DFT results

We ran r2SCAN meta-GGA on YPd4Si2 (P42/mnm) and found that its unit cell volume is 227.4 Å³, its number of atoms in the cell is 14 and its volume per atom is 16.24 Å³.
When Cd4S3Se (Pc) is calculated with r2SCAN meta-GGA, the unit cell volume (16 atoms) is 420.8 Å³ and the volume per atom is 26.30 Å³.
We ran r2SCAN meta-GGA on monoclinic CNRuW<sub>3</sub> (C2, monoclinic) and found that its cell volume V (12 atoms) is 146.8 Å³ and its volume per atom is 12.23 Å³.
When triclinic Cu<sub>2</sub>HgSeSiTe<sub>3</sub> (P1, triclinic) is calculated with DFT (PBEsol), the unit cell volume is 421.8 Å³, the number of atoms in the cell is 16 and the volume per atom is 26.37 Å³.
We ran PBE+U on cubic CdCr<sub>4</sub>O<sub>12</sub>Sb<sub>3</sub> (Im-3, cubic) and found that its cell volume V is 466.0 Å³ and its number of formula units Z is 2.
When hexagonal CoMn<sub>5</sub> (P-62m, hexagonal) is calculated with MEAM (force field), the unit-cell volume (6 atoms) is 72.42 Å³.
When CuS (P63mc) is calculated with PET-MAD-S 1.6 (machine-learned potential), the unit cell volume is 138.1 Å³ and the number of atoms in the cell is 8.
We ran DFT-LDA on monoclinic O<sub>8</sub>Si<sub>3</sub>Ti (C2, monoclinic) and found that its volume of the unit cell (Z = 2) is 369.0 Å³.
When monoclinic dicesium pentasulfide (C2/m, monoclinic) is calculated with r2SCAN meta-GGA, the cell volume V (Z = 2) is 423.4 Å³ and the volume per atom is 30.24 Å³.
We ran r2SCAN meta-GGA on hexagonal AcIn<sub>5</sub> (P6/mmm, hexagonal) and found that its unit-cell volume (Z = 1) is 167.0 Å³ and its volume per atom is 27.84 Å³.
When CaAlB3O7 (Cmme) is calculated with r2SCAN meta-GGA, the cell volume (Z = 4) is 407.5 Å³ and the volume per atom is 8.490 Å³.
We ran r2SCAN meta-GGA on monoclinic Ba<sub>2</sub>La<sub>2</sub>S<sub>3</sub>Te (Cm, monoclinic) and found that its volume of the conventional unit cell (16 atoms) is 495.5 Å³.
We ran DFT (PBEsol) on orthorhombic CuGdO<sub>4</sub>Sc (Cmcm, orthorhombic) and found that its unit-cell volume is 325.1 Å³ and its number of atoms in the cell is 28.
When tetragonal CrInRh<sub>2</sub> (I4/mmm, tetragonal) is calculated with r2SCAN meta-GGA, the cell volume is 121.2 Å³, the number of formula units Z is 2 and the volume per atom is 15.15 Å³.
When orthorhombic EuHfS<sub>3</sub> (Pnma, orthorhombic) is calculated with r2SCAN meta-GGA, the unit cell volume (20 atoms) is 451.4 Å³.
When HfAu2 (I4/mmm) is calculated with r2SCAN+rVV10, the conventional cell volume (6 atoms) is 108.6 Å³.
When cubic F<sub>6</sub>LiV (Fm-3m, cubic) is calculated with DFT (PBEsol), the volume of the conventional unit cell is 441.2 Å³ and the number of formula units Z is 4.
When tetragonal GeMoSi<sub>3</sub>W (P4mm, tetragonal) is calculated with DFT (PBEsol), the unit-cell volume is 82.32 Å³ and the number of formula units Z is 1.
We ran DFT (PBE) on Rb2SnO2 (P212121) and found that its cell volume V (20 atoms) is 517.5 Å³.
When monoclinic FeO<sub>6</sub>Sr<sub>2</sub>Ta (P2<sub>1</sub>/c, monoclinic) is calculated with r2SCAN meta-GGA, the conventional cell volume is 250.2 Å³ and the number of atoms in the cell is 20.
When hexagonal LiN<sub>2</sub>W (P6<sub>3</sub>/mmc, hexagonal) is calculated with r2SCAN meta-GGA, the unit cell volume (Z = 2) is 76.80 Å³.
When orthorhombic Hf<sub>2</sub>NiRu (Cmmm, orthorhombic) is calculated with DFT (PBE), the cell volume (16 atoms) is 265.9 Å³.
When trigonal Ag<sub>2</sub>As<sub>2</sub>BaSr (P-3m1, trigonal) is calculated with DFT (PBE), the cell volume V is 161.2 Å³ and the number of atoms in the cell is 6.
When MoGeSi (I4mm) is calculated with DFT (PBE), the unit cell volume is 86.68 Å³ and the number of formula units Z is 2.
We ran r2SCAN meta-GGA on B2 HoRh and found that its unit-cell volume (Z = 1) is 38.82 Å³.
We ran DFT (PBEsol) on orthorhombic Ag<sub>5</sub>In<sub>3</sub>Sb<sub>4</sub> (Pmm2, orthorhombic) and found that its conventional cell volume is 272.7 Å³ and its number of atoms in the cell is 12.
We ran r2SCAN+rVV10 on monoclinic AuBr<sub>5</sub>La<sub>4</sub> (C2/m, monoclinic) and found that its volume of the unit cell (Z = 2) is 668.0 Å³.
When InAsSSe3 (P1, triclinic) is calculated with r2SCAN0, the unit cell volume is 172.5 Å³, the number of formula units Z is 1 and the volume per atom is 28.74 Å³.
We ran r2SCAN+rVV10 on Ba6NiCu (P-31c) and found that its volume of the unit cell (16 atoms) is 777.8 Å³.
We ran r2SCAN meta-GGA on rhombohedral BeLa<sub>2</sub>O<sub>6</sub>Pd (R-3, rhombohedral) and found that its volume of the unit cell (hexagonal axes) is 336.9 Å³ and its number of formula units Z is 3.
When tetragonal Al<sub>3</sub>BN<sub>2</sub>P<sub>2</sub> (P-4m2, tetragonal) is calculated with PET-OMAD-S (machine-learned potential), the cell volume V is 102.5 Å³ and the number of atoms in the cell is 8.
When hexagonal CaPt<sub>4</sub>YZn<sub>2</sub> (P-6m2, hexagonal) is calculated with r2SCAN meta-GGA, the unit cell volume (8 atoms) is 150.1 Å³ and the volume per atom is 18.77 Å³.